DFT results

HfAu2 (space group I4/mmm, tetragonal) by DFT-PBEsol → elastic stiffness c13 137.4 GPa, elastic stiffness c33 313.0 GPa, elastic stiffness c44 70.99 GPa, polycrystalline Poisson's ratio ν (Hill average) 0.397
Ti2FeB6 (space group R-3m) by DFT-PBEsol → elastic stiffness c13 117.5 GPa, elastic stiffness c33 402.4 GPa, elastic stiffness c44 183.0 GPa, largest single-site spin moment (m_max) 1.865 μ_B, polycrystalline Poisson's ratio ν (Hill average) 0.185, polycrystalline longitudinal elastic wave velocity v_l 10.28 km s⁻¹
Al2SnS (space group I-42d, tetragonal) by DFT-r2SCAN → elastic stiffness c13 42.67 GPa, elastic stiffness c33 88.92 GPa, elastic stiffness c44 38.88 GPa, polycrystalline Poisson's ratio ν (Hill average) 0.279, polycrystalline longitudinal elastic wave velocity v_l 5.311 km s⁻¹, aggregate shear-wave velocity V_S 2.941 km s⁻¹
Ni5AuIn2 (space group I4/mmm), on the lattice of CoNi5In2 by DFT-PBEsol → elastic stiffness c13 203.0 GPa, elastic stiffness c33 281.8 GPa, elastic stiffness c44 120.8 GPa, largest single-site spin moment (m_max) 0.099 μ_B, polycrystalline Poisson's ratio ν (Hill average) 0.347, polycrystalline longitudinal elastic wave velocity v_l 5.416 km s⁻¹